Calculated properties

Within r²SCAN, orthorhombic Ba3ZnAl4 (space group Pmmn) is found to have a lowest energy change on exchanging the positions of two dissimilar atoms of 0.35 eV.